DFT results

## Li$_{4}$AlRuO$_{6}$ (C2)
r²SCAN results
E above hull: 0.0 meV atom⁻¹
cohesive energy of the solid: 4.97 eV per atom
density: 4.09 g/cm^3

## SnCO$_{3}$ (Pnma)
r²SCAN results
E above hull: 194 meV atom⁻¹
cohesive energy of the solid: 5.22 eV per atom
density: 4.20 g/cm^3
ΔH$_{f}$ (incl. SOC): -1.330 eV per atom

## K$_{2}$Al$_{2}$O(PO$_{4}$)$_{2}$ (P$\bar{1}$)
r²SCAN results
E above hull: 18 meV atom⁻¹
cohesive energy of the solid: 5.52 eV per atom
density: 2.54 g/cm^3

## Rb$_{3}$Sm$_{2}$AcTe$_{6}$ (C2/m)
r2SCAN+rVV10 results
remark: 4f levels left out
E above hull: 7 meV atom⁻¹
density: 5.41 g/cm^3
ΔH$_{f}$ (incl. SOC): -1.676 eV per atom

## Sr2Zn3F10 (C2/m)
r²SCAN results
E above hull: 36 meV atom⁻¹
cohesive energy of the solid: 4.33 eV per atom
density: 4.93 g/cm^3

## Tl$_{2}$TeBr$_{2}$Cl$_{4}$ (I4/m)
r2SCAN+rVV10 results
E above hull: 0.0 meV atom⁻¹
cohesive energy of the solid: 2.63 eV per atom
density: 5.26 g/cm^3
ΔH$_{f}$ (incl. SOC): -0.870 eV per atom

## Tl5PuSe4 (C2/m)
r2SCAN+rVV10 results
E above hull: 16 meV atom⁻¹
cohesive energy of the solid: 3.42 eV per atom
density: 8.54 g/cm^3
ΔH$_{f}$ (incl. SOC): -0.734 eV per atom

## Cs$_{4}$PdAs$_{2}$S$_{8}$ (P$\bar{1}$)
r2SCAN+rVV10 results
E above hull: 0.0 meV atom⁻¹
cohesive energy of the solid: 3.44 eV per atom
density: 3.74 g/cm^3

## C$_{17}$H$_{23}$NO$_{4}$ (P1)
r2SCAN+rVV10 results
E above hull: 204 meV atom⁻¹
cohesive energy of the solid: 4.67 eV per atom
density: 1.42 g/cm^3

## C$_{10}$H$_{7}$N$_{3}$O$_{5}$Zn (Cc)
r2SCAN+rVV10 results
E above hull: 206 meV atom⁻¹
cohesive energy of the solid: 5.20 eV per atom
density: 2.13 g/cm^3

## Cs$_{2}$KRuF$_{6}$ (Fm$\bar{3}$m)
r²SCAN results
E above hull: 0.0 meV atom⁻¹
cohesive energy of the solid: 4.04 eV per atom
density: 4.59 g/cm^3

## CaGaNpCl6 (P-31c)
r2SCAN+U results
E above hull: 96 meV atom⁻¹
density: 3.31 g/cm^3

## KNa$_{2}$Tl$_{3}$F$_{6}$ (C2/m)
r²SCAN results
E above hull: 55 meV atom⁻¹
cohesive energy of the solid: 3.57 eV per atom
density: 6.30 g/cm^3
ΔH$_{f}$ (incl. SOC): -2.316 eV per atom

## Sr$_{4}$BiSe$_{2}$I (P2/m)
r2SCAN+rVV10 results
E above hull: 50 meV atom⁻¹
cohesive energy of the solid: 4.03 eV per atom
density: 5.07 g/cm^3
ΔH$_{f}$ (incl. SOC): -1.876 eV per atom

## C18H24Cl2N4O2 (P-1)
r2SCAN+rVV10 results
E above hull: 121 meV atom⁻¹
cohesive energy of the solid: 4.72 eV per atom
density: 1.48 g/cm^3

## Na$_{2}$In$_{2}$GeS$_{6}$ (Cc)
r2SCAN+rVV10 results
E above hull: 9 meV atom⁻¹
cohesive energy of the solid: 3.65 eV per atom
density: 3.27 g/cm^3
experiment: density = 3.256 g/cm³ (monoclinic, from X-ray cell)

## C$_{11}$H$_{14}$Cl$_{3}$NO$_{6}$ (P2$_{1}$)
r2SCAN+rVV10 results
E above hull: 318 meV atom⁻¹
cohesive energy of the solid: 4.48 eV per atom
density: 1.70 g/cm^3

## Ca4Hf4O11 (Pm)
r²SCAN results
E above hull: 68 meV atom⁻¹
cohesive energy of the solid: 6.89 eV per atom
density: 6.86 g/cm^3
ΔH$_{f}$ (incl. SOC): -3.465 eV per atom

## Cs2La2ZrSe6 (C2/m)
r2SCAN+rVV10 results
E above hull: 42 meV atom⁻¹
cohesive energy of the solid: 4.86 eV per atom
density: 4.67 g/cm^3

## CrTaF$_{6}$ (I4/mmm)
r²SCAN results
E above hull: 108 meV atom⁻¹
cohesive energy of the solid: 5.12 eV per atom
density: 4.19 g/cm^3
ΔH$_{f}$ (incl. SOC): -3.027 eV per atom

## Rb$_{2}$CaBrCl$_{3}$ (Immm)
r2SCAN+rVV10 results
E above hull: 59 meV atom⁻¹
cohesive energy of the solid: 3.73 eV per atom
density: 2.73 g/cm^3

## Y$_{3}$O$_{2}$(SeO$_{3}$)$_{2}$Cl (Pnma)
r²SCAN results
E above hull: 0.0 meV atom⁻¹
cohesive energy of the solid: 5.55 eV per atom
density: 4.40 g/cm^3

## La(CN$_{2}$)F (P2$_{1}$/m)
r²SCAN results
E above hull: 0.0 meV atom⁻¹
cohesive energy of the solid: 6.29 eV per atom
density: 4.88 g/cm^3

## K$_{2}$AgNpCl$_{8}$ (P2/m)
r2SCAN+rVV10 results
E above hull: 79 meV atom⁻¹
cohesive energy of the solid: 3.50 eV per atom
density: 3.26 g/cm^3
ΔH$_{f}$ (incl. SOC): -1.795 eV per atom